Simulation summary

r²SCAN predicts that the point defect Cl_{O} in glassy Sc–O (40 at.% Sc and 60 at.% O) (mean of the individual site values) (remark: the same calculation in HSE06 failed its lab check; a learned potential made the glass) has an ε(+/0) − E_v of 3.88 eV, an ε(0/-) − E_v of 4.13 eV and an ε(+/-) − E_v of 4.00 eV.
HSE06+SOC gives holes in BaCO3 (R3m, No. 160) a maximum PF/τ at 300 K of 9.1 ×10¹⁰ W/(m K² s), a maximum PF/τ at 600 K of 24 ×10¹⁰ W/(m K² s) and a maximum PF/τ at 900 K of 34 ×10¹⁰ W/(m K² s).
r²SCAN predicts that Ga3SnSr (Imm2, No. 44) has a Fermi-level DOS projected onto Sr 4d orbitals (per eV per Sr atom) of 0.15, a Fermi-level DOS projected onto Ga 4s orbitals (per eV per Ga atom) of 0.072, a Fermi-level DOS projected onto Ga 4p orbitals (per eV per Ga atom) of 0.19, a Fermi-level DOS projected onto Sn 5s orbitals (per eV per Sn atom) of 0.028 and a Fermi-level DOS projected onto Sn 5p orbitals (per eV per Sn atom) of 0.16.
r2SCAN+rVV10 gives CsMgS3Y (Cmcm, No. 63) a V/N of 27.9 A^3/atom.
r2SCAN with HSE06 band edges gives the point defect F_{O} in O3SeSr (P21/m, No. 11) (2e (0.83, 0.25, 0.89), under optimal growth conditions for forming this defect) a formation energy (charge +1, Fermi level at VBM) of -1.00 eV, a formation energy (charge 0, Fermi level at VBM) of 1.70 eV and a formation energy (charge -1, Fermi level at VBM) of 4.61 eV.
r²SCAN gives AuGa7La2 (P-4m2, No. 115) a worst-axis resistivity scaling figure of merit ρ_0 × λ of 88.0 ×10⁻¹⁶ Ω m².
diffusion Monte Carlo on cohesion (with LDA's fixed nodes) predicts that cubic AsCa3N has a cohesive energy E_coh from diffusion quantum Monte Carlo of 3.89 eV atom⁻¹.
BEEF-vdW predicts that the point defect V_{Ni}^{0} in Cu7Ni2 (P-31m, No. 162) (27-atom host supercell, Ni-rich regime) (remark: doubtful: it includes the strain energy of another functional's geometry) has an E_f of 0.98 eV.
r²SCAN gives La2Pd2O5 (P42/m) (remark: without LO-TO splitting) a highest Γ-point phonon frequency of 563 cm-1.
r²SCAN predicts that O16Sn7Ti (Immm, No. 71) (absolute temperature 600 K) has a phonon frequency below which 50% of the heat is carried of 85 cm-1 and a phonon frequency below which 90% of the heat is carried of 197 cm-1.
r2SCAN+rVV10 with HSE06 band edges gives the point defect Te_{Se} in Ga2Se2Te (I41md, No. 109) a PL band width W(300 K) for hole capture by the -2 state of 0.36 eV.
r²SCAN predicts that Mo7V3 (C2/m, No. 12) has an average QTAIM charge of V of 0.71 e and an average QTAIM charge of Mo of -0.31 e.
r²SCAN gives C2SnTeTi4 (P-6m2, No. 187) a DOS at E_F with SOC of 0.47 per eV per atom.
r2SCAN shifted to the HSE06 gap predicts that PS5TlV (C2/m, No. 12) has a computed energy difference ΔE (absorption onset minus band gap) of 0.11 eV, a direct absorption onset at α = 10 μm⁻¹ of 2.53 eV, an optical absorption coefficient for vertical transitions at a wavelength of 589 nm of 2.2 per μm and an ideal solar conversion efficiency of a 0.5 micron thick PV cell without phonon-assisted absorption of 28.5 %.
r²SCAN gives La2Y2Co (C2/m) an incompressibility of 32 GPa.
LDA (VWN) gives Ca2Co3Cd (R-3m) (spins up-up-down) a total magnetic moment per atom of 0.05 μB/atom.